First-principles data

compound, symmetry, functional, remark, result
MnFe2ZnN, P4/mmm, rMS-RPBEl, another spin order may be lower, net magnetic moment 7.77 μB per formula unit
NaCo2Se2, P-3m1, DFT-r2SCAN, -, magnetic moment per formula unit 0.00 μB
tetragonal spinel MnV2O4, I41/a, r2SCAN+U, -, magnetic moment 1.00 μB per formula unit
MnHg2VF10, P21/c, PBE+U, another spin order may be lower, magnetic moment per formula unit 6.01 μB